First-principles data

VRh11O18 (P-3)
functional: r2SCAN+U
unit cell volume (Z = 2): 632.4 Å³

Sn4NiCo (P4/mmm)
functional: r2SCAN meta-GGA
unit cell volume (Z = 1): 117.5 Å³

Ag2Ca3 (P-3m1)
functional: DFT-LDA
unit-cell volume (5 atoms): 134.9 Å³

A-site-ordered Mn2NdBaO6
functional: r2SCAN meta-GGA
unit cell volume: 117.0 Å³
number of formula units Z: 1

SrNa2GeO4 (P-421c)
functional: r2SCAN meta-GGA
cell volume: 219.2 Å³
number of formula units Z: 2

InNbTi2 (Fm-3m)
functional: r2SCAN meta-GGA
conventional cell volume: 286.8 Å³
number of formula units Z: 4
volume per atom: 17.92 Å³

Ag2AsOF5 (Imm2)
functional: SevenNet-0+D3(BJ) (machine-learned potential)
unit cell volume (18 atoms): 312.6 Å³

Ca3Rh7Ga2 (R-3m)
functional: r2SCAN meta-GGA
volume of the unit cell (hexagonal axes): 620.3 Å³
number of atoms in the cell: 36
volume per atom: 17.23 Å³